r2SCAN run on Y4P2SeS (P2/m) finished: wavelength (dip in reflectance) = 630 nm, reflectance (dip in reflectance) = 5 %